orthorhombic ZnK2F4 [Pbam, orthorhombic] / r2SCAN / unit-cell volume: 217.0 Å³ / number of formula units Z: 2 / volume per atom: 15.50 Å³
orthorhombic IrTiO4 [Pmmm, orthorhombic] / SevenNet-l3i5 (machine-learned potential) / unit-cell volume: 261.1 Å³ / number of formula units Z: 4 / volume per atom: 10.88 Å³
Ta6WMo [Fmmm] / MACE-MPA-0 (machine-learned potential) / unit-cell volume: 565.5 Å³ / number of atoms in the cell: 32
MgZnO2 [P3m1] / vdW-DF-C09 / unit-cell volume (4 atoms): 47.89 Å³ / volume per atom: 11.97 Å³